{"compound": "Fe3CoNi4B4", "space_group": "Aem2", "method": "r²SCAN", "remark": "the magnetic order is undecided", "net magnetic moment [μB/formula unit]": 9.22}
{"compound": "WC-type VC", "method": "r²SCAN", "remark": "another spin order may be lower", "net magnetic moment [μB/formula unit]": 0.81}
{"compound": "LiCr2SbO6", "space_group": "R3", "method": "r2SCAN+U", "net magnetic moment [μB/formula unit]": 6.0}
{"compound": "La(OH)3·H2O", "space_group": "Cm, No. 8", "method": "r2SCAN+D4", "net magnetic moment [μB/formula unit]": 0.00}
{"compound": "ScTaN2", "space_group": "P6_3/mmc, No. 194", "method": "r²SCAN", "net magnetic moment [μB/formula unit]": 0.00}
{"compound": "SrGd2Ag8Ga3", "space_group": "C2/m", "method": "PBE+U", "remark": "another spin order may be lower", "net magnetic moment [μB/formula unit]": 14.81}
{"compound": "CrZn6Ga6", "space_group": "C2/m, No. 12", "method": "v2-sregTM", "remark": "another spin order may be lower", "net magnetic moment [μB/formula unit]": 3.03}
{"compound": "CoNiGa2", "space_group": "Fm-3m", "method": "r²SCAN", "net magnetic moment [μB/formula unit]": 1.37}
{"compound": "TiNbO2", "space_group": "R-3m, No. 166", "method": "r²SCAN", "remark": "the magnetic order is undecided", "net magnetic moment [μB/formula unit]": 0.13}
{"compound": "HfVI6", "space_group": "C2/m, No. 12", "method": "r2SCAN+D3(BJ)-ATM", "net magnetic moment [μB/formula unit]": 0.00}
{"compound": "PtSnTe", "space_group": "Pca2_1, No. 29", "method": "r²SCAN", "net magnetic moment [μB/formula unit]": 0.00}
{"compound": "Fr5AmO6", "space_group": "C2/m, No. 12", "method": "r²SCAN", "net magnetic moment [μB/formula unit]": 2.00}
{"compound": "Li2Be2O3", "space_group": "P43212", "method": "r²SCAN", "net magnetic moment [μB/formula unit]": 0.00}
{"compound": "Cs6Mg5As4S2", "space_group": "Ibam, No. 72", "method": "HSE06+D3", "net magnetic moment [μB/formula unit]": 0.00}
{"compound": "Sr3Zr4Ge(AsO4)8", "space_group": "Cm, No. 8", "method": "r2SCANh", "net magnetic moment [μB/formula unit]": 0.00}
{"compound": "Mn4N3", "space_group": "I4/mmm", "method": "r²SCAN", "net magnetic moment [μB/formula unit]": 0.8}
{"compound": "Sn5Te6", "space_group": "C2/m", "method": "HSE06", "net magnetic moment [μB/formula unit]": 0.00}
{"compound": "Ba2CeIrO6", "space_group": "Fm-3m, No. 225", "method": "r2SCAN+U", "net magnetic moment [μB/formula unit]": 1.0}
{"compound": "IrPt4", "space_group": "R-3m, No. 166", "method": "r²SCAN", "net magnetic moment [μB/formula unit]": 0.00}
{"compound": "Hf7SiO16", "space_group": "P1, No. 1", "method": "r²SCAN", "net magnetic moment [μB/formula unit]": 0.00}
{"compound": "Zr3Tc2Al", "space_group": "P-3m1", "method": "r²SCAN", "net magnetic moment [μB/formula unit]": 0.00}
{"compound": "Mn3Sn", "space_group": "P63/mmc", "method": "LDA", "remark": "in its own antiferromagnetic order", "net magnetic moment [μB/formula unit]": 0.00}
{"compound": "La5Mg4Al4", "space_group": "I4/m, No. 87", "method": "r²SCAN", "net magnetic moment [μB/formula unit]": 2.3}
{"compound": "InBr", "space_group": "Cmcm", "method": "GGA-PBE", "net magnetic moment [μB/formula unit]": 0.00}
{"compound": "IrF9", "space_group": "P-3m1, No. 164", "method": "GGA-PBE", "net magnetic moment [μB/formula unit]": 0.00}
{"compound": "SrNbO2N", "space_group": "Ima2, No. 46", "method": "r²SCAN", "net magnetic moment [μB/formula unit]": 0.00}
{"compound": "KNaTe", "space_group": "P6_3mc, No. 186", "method": "r²SCAN", "net magnetic moment [μB/formula unit]": 0.00}
{"compound": "ScNi4In", "space_group": "F-43m, No. 216", "method": "r2SCAN+rVV10", "net magnetic moment [μB/formula unit]": 0.00}
{"compound": "Si4OCl4", "space_group": "P2/m", "method": "r2SCAN+D4", "net magnetic moment [μB/formula unit]": 0.00}
{"compound": "RbSbSiO5", "space_group": "Pna21", "method": "r²SCAN", "net magnetic moment [μB/formula unit]": 0.00}
{"compound": "RuSn2", "space_group": "I4/mcm, No. 140", "method": "r²SCAN", "net magnetic moment [μB/formula unit]": 0.00}
{"compound": "Tl3Ac2PuS6", "space_group": "C2/m, No. 12", "method": "r2SCAN+rVV10", "net magnetic moment [μB/formula unit]": 0.00}